{"formula": "Nb₂₁S₈", "sg": "I4/m, #87", "xc": "r2SCAN", "E_form [eV per atom]": -0.67}
{"formula": "GdRhIn2", "sg": "Cmcm", "xc": "r2SCAN", "E_form [eV per atom]": -0.71}
{"formula": "BaBeGeO4", "sg": "Cm", "xc": "r²SCAN+D3(BJ)-ATM", "remark": "doubtful: it includes the strain energy of another functional's geometry", "E_form [eV per atom]": -2.65}
{"formula": "erbium disilicide (ErSi₂)", "sg": "P6/mmm, #191", "xc": "r2SCAN", "E_form [eV per atom]": -0.52}
{"formula": "Tl₂SrTe₂", "sg": "P4/nmm, #129", "xc": "rev-vdW-DF2", "E_form [eV per atom]": -0.82}
{"formula": "In₅P₃SO₂", "sg": "Pmm2, #25", "xc": "PBEsol", "E_form [eV per atom]": -0.51}
{"formula": "CsZnSbSe₃", "sg": "P2₁/m, #11", "xc": "r²SCAN+rVV10", "E_form [eV per atom]": -0.81}
{"formula": "InAl₄As₄Sb", "sg": "I-4m2, #119", "xc": "MS-PBEl", "E_form [eV per atom]": -0.40}
{"formula": "CsPdAs", "sg": "P2₁/c, #14", "xc": "r2SCAN", "E_form [eV per atom]": -0.55}
{"formula": "Y₁₂MgNi₆", "sg": "Im-3, #204", "xc": "r2SCAN", "E_form [eV per atom]": -0.25}
{"formula": "Pb₃SnTe₃S", "sg": "Cm, #8", "xc": "PET-OMAD-S (machine-learned potential)", "E_form [eV per atom]": -0.38}
{"formula": "ordered In₀.₅Al₀.₅F₃", "sg": "P312, #149", "xc": "r2SCAN", "E_form [eV per atom]": -3.32}
{"formula": "RbAs₄O₆At", "sg": "P6/mmm, #191", "xc": "r²SCAN+rVV10", "E_form [eV per atom]": -1.39}
{"formula": "KCeBr5", "sg": "C2/c", "xc": "r²SCAN+rVV10", "E_form [eV per atom]": -1.79}
{"formula": "K2CuPu3O12", "sg": "P-1", "xc": "r²SCAN+U", "E_form [eV per atom]": -2.18}
{"formula": "Bi₃(TeO₆)(BO₃)", "sg": "P6₃, #173", "xc": "rVV10", "E_form [eV per atom]": -1.58}